{"formula": "BaFe2P2", "sg": "I4/mmm", "xc": "DFT (PBEsol)", "volume of the conventional unit cell (10 atoms) [Å³]": 171.9}
{"formula": "Tl3Bi2ScSe6", "sg": "No. 12", "xc": "r2SCAN+rVV10", "unit cell volume [Å³]": 678.5, "number of formula units Z": 2}
{"formula": "W3PtS5Se3", "sg": "No. 156", "xc": "rev-vdW-DF2", "unit cell volume (12 atoms) [Å³]": 229.5, "volume per atom [Å³]": 19.13}
{"formula": "LiAlS2", "sg": "P3m1", "xc": "SevenNet-l3i5 (machine-learned potential)", "unit cell volume (4 atoms) [Å³]": 81.68}
{"formula": "Bi4SSe3Te2", "sg": "C2/m", "xc": "PET-MAD-S 1.6+D3(BJ) (machine-learned potential)", "volume of the unit cell [Å³]": 603.6, "number of atoms in the cell": 20}
{"formula": "Ag2SiS3", "sg": "Cmc21", "xc": "DFT (r2SCAN)", "conventional cell volume (Z = 4) [Å³]": 511.4}
{"formula": "TiRuFeAl", "sg": "No. 216", "xc": "MACE-MPA-0 (machine-learned potential)", "volume of the unit cell [Å³]": 214.5, "number of formula units Z": 4, "volume per atom [Å³]": 13.41}
{"formula": "RbCuPdSe5", "sg": "No. 11", "xc": "DFT (r2SCAN)", "cell volume V (Z = 2) [Å³]": 414.7}